[r²SCAN with HSE06 band edges] Ba3Si4P6 (P21/m), Ge incorporated on the P sublattice, 2e site (0.1, 0.25, 0.41): unpaired electron number in the q = +1 state = 0.00, unpaired electron number in the q = 0 state = 1, unpaired electron number in the q = -1 state = 0.00
[r2SCAN meta-GGA] Mg2Co5B4 (Pbam), (130) face: surface energy σ = 2.01 J/m^2
[r2SCAN meta-GGA] Y4SnCSb (Cmcm): minimum Y–C interatomic distance = 2.40 Å, minimum Y–Sn interatomic distance = 3.14 Å, minimum Y–Sb interatomic distance = 3.16 Å
[r²SCAN+U] CoTi3V2(PO4)6 (P1): single-crystal elastic constant C44 = 63.3 GPa, single-crystal elastic constant C55 = 65.2 GPa, single-crystal elastic constant C66 = 61.6 GPa, single-crystal elastic constant C14 = -5.6 GPa, single-crystal elastic constant C15 = -8.3 GPa, single-crystal elastic constant C16 = -9.1 GPa
[r²SCAN+rVV10] R-3c Ti2O3(11-20) on P3121 Te(10-10) (remark: this method failed a lab check: work of separation): separation work = 0.65 J/m^2
[r2SCAN meta-GGA] CaNb2O6 (C2/m), (001)-plane biaxial strain: +0.5%: minimum optical phonon frequency ω_min at the Γ point (imaginary modes negative) = 140.1 cm^-1, mean clamped-ion dielectric constant = 3.959, long-wavelength refractive index n∞ averaged over polarisation directions = 1.990; vs experiment: CaNb2O6 (fersmite, Pbcn): refractive index = 2.07 (at 589 nm, least principal value, natural mineral, about 6 wt% rare-earth oxides and 2 wt% TiO2)
[r²SCAN+rVV10 with HSE06 band edges] trigonal CaMg2As2(0001) grown on hexagonal Na3P(0001): Ev(CaMg2As2) - Ev(Na3P) = 0.694 eV, Ec(CaMg2As2) - Ec(Na3P) = 1.38 eV
[r2SCAN meta-GGA] LaPd6Cu6 (Immm): electronic density of states at the Fermi level N(EF) = 0.30 per eV per atom
[r²SCAN + SOC] Na2ZnS2 (Ibam), electron carriers: (S²σ/τ)_max at T = 300 K = 2.1 ×10¹⁰ W/(m K² s), (S²σ/τ)_max at T = 600 K = 5.9 ×10¹⁰ W/(m K² s), (S²σ/τ)_max at T = 900 K = 11 ×10¹⁰ W/(m K² s)
[r2SCAN meta-GGA] CaMgPd (Pnma): bulk resistivity times mean free path along the axis where the product is largest = 19.6 ×10⁻¹⁶ Ω m²
[r²SCAN+U] Sr12Mn6O23 (P-1): single-crystal elastic constant C45 = 0.1 GPa, single-crystal elastic constant C46 = -0.4 GPa, single-crystal elastic constant C56 = -6.6 GPa
[r2SCAN meta-GGA] Gd2TiO5 (P21/c): single-crystal elastic constant C44 = 54.9 GPa, single-crystal elastic constant C55 = 14.8 GPa, single-crystal elastic constant C66 = 65.2 GPa, single-crystal elastic constant C15 = 23.2 GPa, single-crystal elastic constant C25 = 1.7 GPa, single-crystal elastic constant C35 = -11.8 GPa
[r²SCAN + SOC] C22H24Cd2N10O12S2 (P-1): r2SCAN gap with SOC = 3.28 eV
[r2SCAN meta-GGA] Sc3Co2 (C2/m) (remark: metallic, and in good metals electrons carry most of the heat): B/G ratio = 2.46, vl = 4.88 km/s, transverse acoustic velocity = 2.50 km/s, average speed of sound = 2.80 km/s, θD = 318 K, theoretical minimum κL = 0.80 W/(m·K)
[rev-vdW-DF2] CS2 (Pbcn): harmonic mean of the directional hole effective masses = 1.094 m_0
[r2SCAN meta-GGA] gamma-MnP4: Raman shift Δν̃ of the most intense peak = 374 cm^-1, percentage of the total Raman spectral area in the strongest line = 7, Raman efficiency of the strongest peak = 1400 ×10⁻⁹ per cm per sr, sum of the scattering efficiencies of all Raman lines = 19000 ×10⁻⁹ per cm per sr, isotropic average of the electronic dielectric tensor = 16.89
[r2SCAN meta-GGA] Y2Hf2N3 (C2/m), (31-1) surface, ending in Hf over Y2N3: direction-averaged surface stress (tensile positive) = 2.2 N/m
[HSE06 hybrid DFT] MgSn3O4 (P4mm), 1 GPa: computed direct band gap = 2.395 eV
[r2SCAN meta-GGA] CaCdAl8O14 (C2), -0.75% uniaxial strain along [010]: cell volume per atom = 12.2 A^3/atom
[r²SCAN + SOC] Mn2Pd5Au5 (C2/m): magnetocrystalline anisotropy constant = 0.18 MJ/m³, anisotropy energy E_ani = 0.11 meV per magnetic atom, magnetic anisotropy field HK = 0.81 T, magnetic hardness parameter κ = 0.84, upper bound on (BH)_max = 65 kJ/m³, spin magnetization = 0.57 T
[r2SCAN meta-GGA] SrUS2F (P4/nmm): minimum Sr–F interatomic distance = 2.47 Å, minimum U–S interatomic distance = 2.57 Å
[r2SCAN meta-GGA] ScCu2Zn5 (Immm): cell volume per atom = 14.6 A^3/atom
[DFT (PBEsol)] La2PdPtIn2Ga4 (C222): cell volume per atom = 20.4 A^3/atom
[r2SCAN meta-GGA] CaCu2Zn10 (Fmmm): Vzz at the Ca nucleus = -0.75 ×10²¹ V/m², electric field gradient asymmetry η at the calcium nucleus = 0.31, magnitude of e²qQ/h at the Ca site = 0.743 MHz, maximum calcium nuclear quadrupole resonance (NQR) frequency = 0.158 MHz, Vzz at the Cu nucleus = -1.94 ×10²¹ V/m², electric field gradient asymmetry η at the copper nucleus = 0.13
[DFT (PBEsol)] MgZn2In2Se6 (P1), ε_biax = +2% in the (100) plane, all other strains zero: computed direct band gap = 0.888 eV
[r2SCAN meta-GGA] Zr2TaFe6 (P-3m1): decomposition energy (negative if stable) = 13 meV/atom, cohesive energy per atom = 5.41 eV per atom, total DOS at the Fermi energy = 0.69 per eV per atom
[DD-PBE0] KBi2NbO6 (R3): computed direct band gap = 4.461 eV, median energy of optical transitions = 7.254 eV
[HSE06 hybrid DFT] KLa4Zn2GeAsO5 (P21/m): computed minimum direct band gap = 1.04 eV
[r²SCAN's bands fitted to HSE06's (with spin-orbit coupling)] Bi2MgTe4 (R-3m), temperature: 300, bands: hse06, doping: 19: signed HSE06+SOC energy gap of the underlying bands (negative = overlap) = 0.16 eV
[r²SCAN+U] MnAsO4 (P21/c), evaluated at temperature T = 300 K: lattice thermal conductivity κL of an individual 100 nm crystallite along the a axis = 3.0 W/(m·K), lattice thermal conductivity along the b axis within a single 100 nm grain = 2.7 W/(m·K), lattice contribution to the thermal conductivity along c within one grain of size 100 nm = 3.3 W/(m·K)
[r2SCAN meta-GGA] Zn2(TeO3)F2 (Pnma): ΔE_hull = 0.0 meV/atom, cohesive energy per atom = 3.76 eV per atom, theoretical density = 5.76 g/cm3, formation energy per atom including spin-orbit coupling = -1.816 eV per atom
[DFT (PBEsol)] BaPdAlIn (R3m) (remark: without LO-TO splitting): maximum zone-center phonon frequency (no LO-TO splitting) = 270 cm^-1